Computed values

Formula, Theory, Interface energy [J/m²]
diamond (110)/ZrCr2 interface, r2SCAN meta-GGA, 3.18
6H-SiC (0001)/LaGa2 interface, r2SCAN meta-GGA, 1.83